First-principles data

We ran r²SCAN+U+rVV10 on CsTlVCl6 in C2 and found that its mean atomic volume is 31.7 Å³/atom.